{"compound": "GdMnNiB6", "space_group": "Imm2", "method": "r2SCAN", "volume of the conventional unit cell (Z = 2) [Å³]": 163.6}